BaCaAg4S4 in C2/m, no. 12 / r2SCAN / volume of the conventional unit cell (20 atoms): 450.7 Å³
Mg2TaAlB8 in P6/mmm / rev-vdW-DF2 / unit-cell volume: 110.8 Å³ / number of formula units Z: 1 / volume per atom: 9.231 Å³
CdZn3Se4 in P-4m2, no. 115 / TM / unit-cell volume: 190.9 Å³ / number of formula units Z: 1 / volume per atom: 23.86 Å³
In3GaN3As in Pm, no. 6 / PBEsol / unit-cell volume: 135.9 Å³ / number of formula units Z: 1
ZrSn2Se6 in C2/m, no. 12 / r2SCAN+D3(BJ) / unit cell volume (18 atoms): 473.9 Å³ / volume per atom: 26.33 Å³
tantalum (Ta) in Fd-3m, no. 227 / BEEF-vdW / volume of the conventional unit cell (24 atoms): 454.1 Å³
wurtzite aluminum phosphide in P63mc, no. 186 / PET-OMat-S (machine-learned potential) / unit cell volume: 83.54 Å³ / number of formula units Z: 2
TaSi in P213 / SCAN / unit cell volume: 124.4 Å³ / number of formula units Z: 4
SrRu2Ga5 in C2/m, no. 12 / PBEsol / conventional cell volume (16 atoms): 290.8 Å³
Ba6Sr20MgO26 in I4mm / r2SCAN / volume of the conventional unit cell: 1953 Å³ / number of formula units Z: 2
HfZr3Si4 in Pmma, no. 51 / MACE-MPA-0 (machine-learned potential) / cell volume (16 atoms): 288.9 Å³
tungsten disilicide (WSi2) in Fm-3m, no. 225 / PBEsol / unit cell volume (Z = 4): 198.7 Å³
Co4NbV3 in I4/mmm, no. 139 / SOGGA / unit-cell volume: 188.5 Å³ / number of formula units Z: 2
Cu3AlGa2O6 in C2/m, no. 12 / HSE06 / cell volume V (24 atoms): 255.4 Å³ / volume per atom: 10.64 Å³
SrAgLiGe2 in I-4m2, no. 119 / PET-OMat-S (machine-learned potential) / cell volume V (10 atoms): 216.0 Å³
V2Pt3Pd in Pmm2, no. 25 / vdW-DF-cx / unit-cell volume (6 atoms): 85.16 Å³ / volume per atom: 14.19 Å³
MgSc2CSn in P4/mmm / MACE-MPA-0 (machine-learned potential) / conventional cell volume: 89.40 Å³ / number of formula units Z: 1 / volume per atom: 17.88 Å³
strontium peroxide (SrO2) in I4/mmm, no. 139 / PBE / unit cell volume: 86.56 Å³ / number of formula units Z: 2
hcp Zn in P63/mmc / MS2 / unit-cell volume (2 atoms): 28.27 Å³ / volume per atom: 14.13 Å³
VMo3SSe7 in Pm, no. 6 / rev-vdW-DF2 / volume of the unit cell: 239.5 Å³ / number of formula units Z: 1
CaLaRh2 in P4/mmm, no. 123 / r2SCAN / volume of the conventional unit cell (4 atoms): 84.20 Å³
HfReSn2S8 in C2/m / HSE06 / conventional cell volume (24 atoms): 554.0 Å³
platinum diarsenide (PtAs2) in Pa-3, no. 205 / r2SCAN0 / unit-cell volume (12 atoms): 211.1 Å³
CsScCl4 in P-62m / r2SCAN+rVV10 / cell volume: 561.4 Å³ / number of atoms in the cell: 18
YLaGe2O7 in C2, no. 5 / MACE-MPA-0 (machine-learned potential) / volume of the unit cell: 333.9 Å³ / number of formula units Z: 2
InBiSe2 in C2/m, no. 12 / r2SCAN / volume of the conventional unit cell: 494.2 Å³ / number of formula units Z: 4
alpha2-trititanium aluminide / r2SCAN / unit cell volume: 132.5 Å³ / number of formula units Z: 2
CaCu4ZnGa2 in R-3m, no. 166 / r2SCAN / conventional cell volume (hexagonal axes): 378.0 Å³ / number of atoms in the cell: 24 / volume per atom: 15.75 Å³
Mn3NpO6F2 in C2/m, no. 12 / r2SCAN+U / unit cell volume: 296.4 Å³ / number of formula units Z: 2
KZnP in P213, no. 198 / r2SCAN / conventional cell volume (Z = 4): 286.1 Å³
CdGaSbS in R3m, no. 160 / HSE06+D3 / unit-cell volume (hexagonal axes, 12 atoms): 313.3 Å³ / volume per atom: 26.11 Å³
L12 AgAu3 / r2SCAN+rVV10 / volume of the unit cell (4 atoms): 68.48 Å³